First-principles data

| crystal | symmetry | functional | density [g/cm³] | energy above competing phases [meV/atom] | cohesive energy [eV/atom] | observed |
|---|---|---|---|---|---|---|
| gallium arsenate | I4₁md, tetragonal | DFT (r2SCAN) | 6.05 | 54 | 4.44 | GaAsO4 (hexagonal, P3121): density = 4.2 g/cm³ (calculated from X-ray cell) |